YCN₂F in Cmcm, #63 by r²SCAN => hole eff. mass (directional harmonic avg.) 0.902 m_e, Hill-averaged shear modulus G_H 54.53 GPa, modulus of elasticity (Hill average) 136.6 GPa, isotropic Poisson ratio (VRH) 0.252, v_L (polycrystal) 6.276 km s⁻¹
Mg3Zn3Se2Te4 in P3m1 by TASK => hole eff. mass (directional harmonic avg.) 0.401 m_e
SrSc2TiO6 in P-3m1 by GGA-PBEsol (remark: doubtful) => hole eff. mass (directional harmonic avg.) 1.481 m_e
C₁₂H₁₂Cl₄N₂Ni in P1̄, #2 by vdW-DF3-opt2 (remark: doubtful) => hole eff. mass (directional harmonic avg.) 4.481 m_e
Pb3STe2 in Immm, -1.5% biaxial strain in the (010) plane by GLLB-SC (remark: doubtful) => hole eff. mass (directional harmonic avg.) 0.142 m_e
Li₂IBr in I4̄2d, #122 by r2SCAN+D3(BJ)-ATM => hole eff. mass (directional harmonic avg.) 1.422 m_e, highest phonon frequency at q = 0 for the cell used in the calculation 365.9 cm^-1
Mg₂Hg₂ZnTe₅ in R3m, #160 by GGA-PBEsol => hole eff. mass (directional harmonic avg.) 0.094 m_e, Hill-averaged shear modulus G_H 13.80 GPa, modulus of elasticity (Hill average) 37.17 GPa, C11 63.34 GPa, C12 31.48 GPa
MgHgZn₃S₃Te₂ in Cm, #8 by r2SCAN+rVV10 => hole eff. mass (directional harmonic avg.) 0.411 m_e